Computed values

Ni$_{3}$OF$_{5}$ [P1, triclinic] was studied in r2SCAN+U, where its unit cell volume (18 atoms) equals 198.4 Å³ and its volume per atom equals 11.02 Å³.
Within DFT (PBEsol), Al2SbBi [P-4m2] is found to have a cell volume V of 122.4 Å³ and a number of atoms in the cell of 4.
Within r2SCAN meta-GGA, Ag$_{3}$ZnO$_{2}$ [P31m, trigonal] is found to have a unit cell volume (Z = 12) of 1038 Å³.
Within r2SCAN meta-GGA, AgNbO$_{3}$ [C2/m, monoclinic] is found to have a unit cell volume of 298.8 Å³, a number of atoms in the cell of 20 and a volume per atom of 14.94 Å³.
Within rigid-ion Morse (force field), Sr$_{2}$ZrSnO$_{6}$ [Pmm2, orthorhombic] (remark: doubtful) is found to have a volume of the conventional unit cell (Z = 1) of 139.6 Å³ and a volume per atom of 13.96 Å³.
Within optPBE-vdW, Ba$_{3}$Ag$_{2}$P$_{4}$ [C2/m, monoclinic] is found to have a unit cell volume of 465.6 Å³, a number of atoms in the cell of 18 and a volume per atom of 25.87 Å³.
Lu$_{5}$Si$_{3}$ [P6$_{3}$/mcm, hexagonal] was studied in HSE06 hybrid DFT, where its cell volume V equals 362.2 Å³ and its number of formula units Z equals 2.
Sr$_{2}$ZrTiO$_{6}$ [Fm-3m, cubic] was studied in r2SCAN meta-GGA, where its unit cell volume (40 atoms) equals 521.2 Å³ and its volume per atom equals 13.03 Å³.
Within HSE06 hybrid DFT, MgZnTa$_{4}$O$_{12}$ [Cmmm, orthorhombic] is found to have a unit cell volume (36 atoms) of 411.8 Å³.
Within DFT (PBE), HfTiGe$_{2}$O$_{8}$ [Immm, orthorhombic] is found to have a volume of the conventional unit cell of 259.2 Å³, a number of formula units Z of 2 and a volume per atom of 10.80 Å³.
Within CHGNet 0.3.0 (machine-learned potential), Heusler FeCo$_{2}$Ge is found to have a unit-cell volume of 188.0 Å³ and a number of atoms in the cell of 16.
Within PET-OMat-S (machine-learned potential), AlNbC$_{2}$ [P3m1, trigonal] is found to have a conventional cell volume of 147.3 Å³ and a number of atoms in the cell of 12.
Within DFT-LDA, ordered Si$_{0.6}$Ge$_{0.4}$ [R-3m, rhombohedral] is found to have a cell volume (hexagonal axes) of 240.0 Å³ and a number of atoms in the cell of 15.
Within r2SCAN meta-GGA, La$_{2}$NiSi [R3m, rhombohedral] is found to have a unit cell volume (hexagonal axes, 12 atoms) of 275.0 Å³.
RbNbO$_{3}$ [R3m, rhombohedral] was studied in HSE06 hybrid DFT, where its cell volume V (hexagonal axes, Z = 3) equals 205.6 Å³.
Re3Tc5OsGe [Amm2] was studied in r2SCAN meta-GGA, where its unit cell volume (20 atoms) equals 286.6 Å³.
Within HSE06 hybrid DFT, LuNpO$_{4}$ [I4$_{1}$/amd, tetragonal] is found to have a conventional cell volume (Z = 4) of 291.6 Å³.
Within rVV10, GeSe$_{2}$ [R-3m, rhombohedral] is found to have a cell volume V (hexagonal axes) of 211.9 Å³ and a number of atoms in the cell of 9.
Within MACE-MPA-0 (machine-learned potential), MgZn$_{2}$HgSe$_{2}$Te$_{2}$ [Pm, monoclinic] is found to have a unit cell volume of 235.6 Å³, a number of formula units Z of 1 and a volume per atom of 29.45 Å³.
Within r2SCAN+D3(BJ), TeAsCl [P3m1, trigonal] is found to have a unit cell volume (Z = 1) of 80.02 Å³.
Within WC, SiGe [R-3m] is found to have a unit cell volume (hexagonal axes, 24 atoms) of 521.8 Å³.
K$_{2}$CdGeSe$_{3}$S [Cmc2$_{1}$, orthorhombic] was studied in PET-OMat-S (machine-learned potential), where its volume of the conventional unit cell (Z = 4) equals 906.2 Å³.
Zr$_{5}$CrN$_{6}$ [C2/m, monoclinic] was studied in r2SCAN meta-GGA (remark: not the ground state), where its cell volume equals 278.6 Å³, its number of formula units Z equals 2 and its volume per atom equals 11.61 Å³.
In$_{2}$Au$_{4}$SbBi [Fmmm, orthorhombic] was studied in PET-OMat-S (machine-learned potential) (remark: doubtful: it relaxed to a cell whose proportions differ from the given one's by over 8%), where its cell volume (32 atoms) equals 784.4 Å³ and its volume per atom equals 24.51 Å³.
Within r2SCAN meta-GGA, TaVW$_{2}$ [F-43m, cubic] is found to have a conventional cell volume (Z = 4) of 251.0 Å³.
InTiCl$_{3}$ [C2/c, monoclinic] was studied in r2SCAN+U+rVV10, where its unit cell volume (20 atoms) equals 508.6 Å³.
Within rVV10, WTiS$_{3}$Te [P3m1, trigonal] is found to have a unit cell volume of 125.0 Å³ and a number of formula units Z of 1.
Ni$_{2}$Mo$_{3}$O$_{8}$ [P6$_{3}$mc, hexagonal] was studied in vdW-DF3-opt2, where its volume of the conventional unit cell equals 279.5 Å³ and its number of atoms in the cell equals 26.
Hf$_{3}$Nb$_{2}$N$_{5}$ [R-3m, rhombohedral] was studied in PET-OMat-S (machine-learned potential), where its volume of the conventional unit cell (hexagonal axes, 30 atoms) equals 342.3 Å³.
MnCo$_{8}$ [I4/mmm, tetragonal] was studied in r2SCAN meta-GGA, where its volume of the unit cell (Z = 2) equals 200.7 Å³.
Within HSE06 hybrid DFT, Cu$_{2}$ZnSiSeSTe$_{2}$ [Cm, monoclinic] is found to have a unit-cell volume of 372.1 Å³ and a number of atoms in the cell of 16.
Within MACE-MPA-0+D3(BJ) (machine-learned potential), In$_{3}$Al$_{3}$AsSb$_{5}$ [Pmm2, orthorhombic] is found to have a unit cell volume of 366.4 Å³ and a number of atoms in the cell of 12.